Calculations on Pb vacancy in Pb2ZrTiO6 (R3m) (site 3a at 0 0 0) with r²SCAN with HSE06 band edges (remark: further charges may be stable) yield a trap level E$_t$ − E$_v$ (2+/2-) of 0.44 eV and a trap depth E$_c$ − E$_t$ (2+/2-) of 3.44 eV.
Calculations on I on Se's site in RhSbSe (P213) with r²SCAN with HSE06 band edges (remark: further charges may be stable) yield a trap level E$_t$ − E$_v$ (+/0) of 1.14 eV and a donor ionization energy (+/0) of 0.05 eV.
Calculations on Ti$_2$TaPd$_8$ (C2/m) with r²SCAN yield a mean Bader atomic volume of titanium of 9.5 Å³, a mean Bader atomic volume of tantalum of 13.1 Å³ and a mean Bader atomic volume of palladium of 16.8 Å³.
Calculations on Sr$_4$La$_2$AlInO$_2$ (I4/mmm) with MACE-MPA-0 (machine-learned potential) yield a V/N of 26.8 Å³/atom.